First-principles data

formula  space group  functional  result
Hf3Ru4Ge  Pmmm  r2SCAN  partial DOS of Hf 5d states at EF per eV and Hf atom 0.095; partial DOS of Ru 4d states at EF per eV and Ru atom 0.064; partial DOS of Ge 4s states at EF per eV and Ge atom 0.008; partial DOS of Ge 4p states at EF per eV and Ge atom 0.044
Nb6VCu  I4/mmm  r2SCAN  partial DOS of Nb 4d states at EF per eV and Nb atom 0.81; partial DOS of V 3d states at EF per eV and V atom 0.85; partial DOS of Cu 3d states at EF per eV and Cu atom 0.20
La-Au-Zn-Sn compound La₂Au₃ZnSn₄  P-4m2, #115  r2SCAN  partial DOS of La 5d states at EF per eV and La atom 0.42; partial DOS of La 4f states at EF per eV and La atom 0.086; partial DOS of Au 5d states at EF per eV and Au atom 0.076; partial DOS of Zn 3d states at EF per eV and Zn atom 0.006; partial DOS of Sn 5s states at EF per eV and Sn atom 0.051; partial DOS of Sn 5p states at EF per eV and Sn atom 0.26
lanthanum palladium silver germanide LaPdAgGe₂  I-4m2, #119  r2SCAN  partial DOS of La 5d states at EF per eV and La atom 0.52; partial DOS of La 4f states at EF per eV and La atom 0.089; partial DOS of Pd 4d states at EF per eV and Pd atom 0.25; partial DOS of Ag 4d states at EF per eV and Ag atom 0.075; partial DOS of Ge 4s states at EF per eV and Ge atom 0.041; partial DOS of Ge 4p states at EF per eV and Ge atom 0.33
gadolinium gold arsenide GdAuAs₂  Pnma, #62  r2SCAN  partial DOS of Gd 5d states at EF per eV and Gd atom 0.073; partial DOS of Gd 4f states at EF per eV and Gd atom 0.021; partial DOS of Au 5d states at EF per eV and Au atom 0.033; partial DOS of As 4s states at EF per eV and As atom 0.010; partial DOS of As 4p states at EF per eV and As atom 0.12
Nb-W compound NbW₂  P-3m1, #164  r2SCAN  partial DOS of Nb 4d states at EF per eV and Nb atom 0.37; partial DOS of W 5d states at EF per eV and W atom 0.29
rubidium thallium copper bromide RbTl₂CuBr₅  I4cm, #108  r²SCAN+U+rVV10  partial DOS of Tl 6s states at EF per eV and Tl atom 0.29; partial DOS of Tl 6p states at EF per eV and Tl atom 0.031; partial DOS of Cu 3d states at EF per eV and Cu atom 0.58; partial DOS of Br 4p states at EF per eV and Br atom 0.38
Y-Rh-In compound Y₆RhIn₂  P-62m, #189  r2SCAN  partial DOS of Y 4d states at EF per eV and Y atom 0.85; partial DOS of Rh 4d states at EF per eV and Rh atom 0.30; partial DOS of In 5s states at EF per eV and In atom 0.032; partial DOS of In 5p states at EF per eV and In atom 0.55
Fr2KCu2Cl6  C2/m  r²SCAN+rVV10  partial DOS of Cu 3d states at EF per eV and Cu atom 2.36; partial DOS of Cl 3p states at EF per eV and Cl atom 0.41
Rh-Ag-In compound RhAgIn₂  P4/mmm, #123  r2SCAN  partial DOS of Rh 4d states at EF per eV and Rh atom 1.01; partial DOS of Ag 4d states at EF per eV and Ag atom 0.054; partial DOS of In 5s states at EF per eV and In atom 0.16; partial DOS of In 5p states at EF per eV and In atom 0.28
Y-Mg-Fe compound Y₆MgFe₂  Immm, #71  r2SCAN  partial DOS of Y 4d states at EF per eV and Y atom 0.98; partial DOS of Fe 3d states at EF per eV and Fe atom 0.59
barium calcium bismuth oxide Ba₂CaBiO₅  Cmc2₁, #36  r2SCAN  partial DOS of Ba 5d states at EF per eV and Ba atom 0.011; partial DOS of Ca 3d states at EF per eV and Ca atom 0.015; partial DOS of Bi 6s states at EF per eV and Bi atom 0.20; partial DOS of Bi 6p states at EF per eV and Bi atom 0.030; partial DOS of O 2p states at EF per eV and O atom 0.12
ordered LaIr₂Sb₀.₅As₁.₅  P-4m2, #115  r2SCAN  partial DOS of As 4p states at EF per eV and As atom 0.27
Nd-Rh-Zn compound NdRhZn  Pnma, #62  r2SCAN  partial DOS of Nd 5d states at EF per eV and Nd atom 0.63; partial DOS of Rh 4d states at EF per eV and Rh atom 0.30; partial DOS of Zn 3d states at EF per eV and Zn atom 0.008
Ca2RhAg  P4/mmm  r2SCAN  partial DOS of Ca 3d states at EF per eV and Ca atom 0.20; partial DOS of Rh 4d states at EF per eV and Rh atom 0.38; partial DOS of Ag 4d states at EF per eV and Ag atom 0.019
In₂SnSbTe₄  P2/m, #10  r²SCAN+rVV10  partial DOS of In 5s states at EF per eV and In atom 0.34; partial DOS of In 5p states at EF per eV and In atom 0.12; partial DOS of Sn 5s states at EF per eV and Sn atom 0.099; partial DOS of Sn 5p states at EF per eV and Sn atom 0.29; partial DOS of Sb 5s states at EF per eV and Sb atom 0.025; partial DOS of Sb 5p states at EF per eV and Sb atom 0.30